DFT-r2SCAN run on BaBe4O5 (C2/m) finished: total magnetic moment = 0.00 μB/formula unit
DFT-r2SCAN run on Co7Sc4Ge6 (Im-3m) finished: total magnetic moment = 0.00 μB/formula unit
DFT-r2SCAN run on PtCrO4 (I41md) finished: total magnetic moment = 2.00 μB/formula unit
r2SCAN+rVV10 run on Be3ZnSe4 (I-42m) finished: total magnetic moment = 0.00 μB/formula unit
DFT-r2SCAN run on BaSrCd2S4 (Pmc21) finished: total magnetic moment = 0.00 μB/formula unit
PBE+U run on LiTiV2O6 (Cm) (remark: another spin order may be lower) finished: total magnetic moment = 3.0 μB/formula unit
r2SCAN+rVV10 run on PuRbFr2Cl6 (Fm-3m) finished: total magnetic moment = 5.0 μB/formula unit
r2SCAN+rVV10 run on Mg2GeS4 (Imma) finished: total magnetic moment = 0.00 μB/formula unit
DFT-r2SCAN run on Al13Hf2Mg2Sc3 (P4mm) finished: total magnetic moment = 0.00 μB/formula unit
r2SCAN+rVV10 run on LiRb2SbCl6 (Fm-3m) finished: total magnetic moment = 0.00 μB/formula unit
DFT-r2SCAN run on Ga6Pt6IrNa4 (Im-3m) finished: total magnetic moment = 0.00 μB/formula unit
HSE12s run on Mn2Li14O9 (P-3) (remark: another spin order may be lower) finished: total magnetic moment = 10.0 μB/formula unit
DFT-PBEsol run on Na2Nb2As2O (I4/mmm) finished: total magnetic moment = 0.00 μB/formula unit
DFT-PBEsol run on AlNiCoMn (P4mm) (remark: another spin order may be lower) finished: total magnetic moment = 4.53 μB/formula unit
PBE+D3 run on C1b NiMnSb finished: total magnetic moment = 4.00 μB/formula unit
DFT-r2SCAN run on Zr16Mg7Sc8Ba2C19 (P3m1) (remark: the magnetic order is undecided) finished: total magnetic moment = 1.03 μB/formula unit